Task: estimate the r2SCAN+U and HSE06 result for V2HfO6 [Cm, #8].
Answer: elastic constant C11 316 GPa, elastic constant C12 97.8 GPa, elastic constant C13 133 GPa, elastic constant C22 313 GPa, elastic constant C23 111 GPa and elastic constant C33 266 GPa

Q: What does r2SCAN+rVV10 give for PtLa4SeS2 [P2/m, #10]?
A: The elastic constant C44 is 47.0 GPa, the elastic constant C55 is 38.8 GPa, the elastic constant C66 is 34.8 GPa, the elastic constant C15 is -7.3 GPa, the elastic constant C25 is 16.3 GPa and the elastic constant C35 is 4.0 GPa.

Task: estimate the r²SCAN result for Zn2CdO3 [Cc, #9].
Answer: elastic constant C46 -17.2 GPa

Q: What does r²SCAN give for Ga3ZnCa [I-4m2, #119]?
A: The elastic constant C11 is 122 GPa, the elastic constant C12 is 32.8 GPa, the elastic constant C13 is 32.2 GPa, the elastic constant C33 is 154 GPa, the elastic constant C44 is 46.4 GPa and the elastic constant C66 is 35.0 GPa.

Q: What does r2SCAN+rVV10 give for Al5Sb3Se3 [Pmm2, #25]?
A: The elastic constant C11 is 91.5 GPa, the elastic constant C12 is 11.7 GPa, the elastic constant C13 is 25.2 GPa, the elastic constant C22 is 91.2 GPa, the elastic constant C23 is 27.6 GPa and the elastic constant C33 is 55.4 GPa.

Task: estimate the r²SCAN result for MoGaO4F [P4/nmm, #129].
Answer: elastic constant C11 233 GPa, elastic constant C12 82.9 GPa, elastic constant C13 62.4 GPa, elastic constant C33 135 GPa, elastic constant C44 39.8 GPa and elastic constant C66 50.9 GPa

Q: What does r2SCAN+rVV10 give for C5H9NO2PbS [P21]?
A: The elastic constant C46 is 0.1 GPa.

Task: estimate the r2SCAN+rVV10 result for AlGaSe3 [Cc, #9].
Answer: elastic constant C11 75.8 GPa, elastic constant C12 22.6 GPa, elastic constant C13 16.3 GPa, elastic constant C22 66.3 GPa, elastic constant C23 14.9 GPa and elastic constant C33 98.1 GPa